First-principles data

## Cu3Ga3SiSe8 [P-4, no. 81]
r²SCAN results
elastic constant (C11): 84.2 GPa
elastic constant (C12): 39.7 GPa
elastic constant (C13): 48.0 GPa
elastic constant (C33): 83.6 GPa
elastic constant (C44): 43.0 GPa
elastic constant (C66): 37.6 GPa

## CaWO4 [I4_1/a, no. 88], ε_biax = +0.75% in the (001) plane
GGA-PBEsol results
lowest optical phonon at the zone centre (negative if imaginary): 79.97 cm⁻¹
mean electronic relative permittivity: 3.905
long-wavelength refractive index (mean over directions): 1.976
birefringence (extraordinary less ordinary index): 0.018
experimental value: unstrained CaWO4 (scheelite, I41/a): electronic permittivity = 3.65 (in the basal plane), refractive index = 1.92 (at 589 nm, mean index), size of the birefringence = 0.016 (at 589 nm, natural)

## Pt6Te3Se [R3, no. 146]
GGA-PBEsol results
volume: 20 Å³/atom

## Ti2TaPb [P4/mmm, no. 123]
TPSS results
formation energy: -0.1 eV/atom